{"compound": "Sc₂AgZn₂", "space_group": "P4/mbm", "method": "r2SCAN meta-GGA", "principal EFG component Vzz at the Zn site [×10²¹ V/m²]": -1.37, "asymmetry parameter of the electric field gradient at Zn": 0.13, "unsigned quadrupole coupling constant (QCC) of Zn [MHz]": 4.03, "Zn NQR frequency ν_NQR (highest line) [MHz]": 1.21}
{"compound": "Cu4MnTe4", "space_group": "I-42m", "method": "r2SCAN+rVV10", "crystallographic density Dx [g cm⁻³]": 6.59, "energy relative to the most stable decomposition products [meV per atom]": 28, "atomisation energy per atom [eV per atom]": 3.50, "total DOS at the Fermi energy [per eV per atom]": 0.46}
{"compound": "Y₂VIr₄Si₃", "space_group": "P4̄m2", "method": "r2SCAN meta-GGA", "mean V spin magnetic moment including the spin polarization it induces [μ_B]": 1.24}
{"compound": "Y₅Cu₄Ag", "space_group": "P4/mmm", "method": "r2SCAN meta-GGA", "interband imaginary permittivity ε″ at 0.5 eV": 50, "interband imaginary permittivity ε″ at 0.75 eV": 50, "interband imaginary permittivity ε″ at 1 eV": 31, "interband imaginary permittivity ε″ at 1.25 eV": 13, "interband imaginary permittivity ε″ at 1.5 eV": 7.3, "interband imaginary permittivity ε″ at 2 eV": 5.6}
{"compound": "Sr4As2O", "space_group": "I4/mmm", "system": "interstitial O", "method": "DD-RSH-CAM", "remark": "further charges may be stable", "transition level ε(0/-2) measured from the VBM [eV]": 1.03, "transition level ε(0/-2) measured down from the CBM [eV]": 1.04}
{"compound": "BN", "space_group": "F4̄3m", "system": "-1% biaxial strain parallel to (111)", "method": "DFT (PBEsol)", "minimum optical phonon frequency ω_min at the Γ point (imaginary modes negative) [cm-1]": 1051, "isotropic average of the lattice thermal conductivity tensor at 300 K [W/m·K]": 944.0, "κ_lat ⊥ c at 300 K [W/m·K]": 944.3, "lattice contribution to the c-axis thermal conductivity at 300 K [W/m·K]": 943.5, "κl,avg (300 K, no isotope scattering) [W/m·K]": 1952, "lab value": "unstrained BN (cubic, F-43m): thermal conductivity 6 W/(cm K) (300 K); unstrained BN (zinc blende, F-43m): thermal conductivity 7.4 W/(cm K) (300 K, highest experimentally achieved); unstrained BN (zincblende, F-43m): thermal conductivity 7.6 W/(cm K) (298 K)"}
{"compound": "amorphous Hf66Ba18Al16 oxide", "method": "r2SCAN+rVV10", "remark": "a learned potential made the glass; this method failed its lab check; its conductivities tend to be low", "Allen–Feldman thermal conductivity κAF at 300 K [W/m·K]": 0.676, "thermal diffusivity coefficient at 300 K [mm²/s]": 0.295}
{"compound": "TaCo₂Ni", "space_group": "R3̄m", "method": "r2SCAN meta-GGA", "dNN(Co–Co) [angstrom]": 2.43, "shortest Co–Ni bond length [angstrom]": 2.51, "shortest Ta–Co bond length [angstrom]": 2.52, "shortest Ta–Ni bond length [angstrom]": 2.57}